Q: What does r²SCAN+rVV10 give for CsTlPo2 [I4/mcm]?
A: The density is 7.55 g/cm^3 and the cohesive energy E_c is 2.57 eV atom⁻¹.